Computed values

When Sr4RuPd (C2/c) is calculated with r2SCAN (remark: the magnetic order is undecided), the magnetic moment per formula unit is 0.62 μB.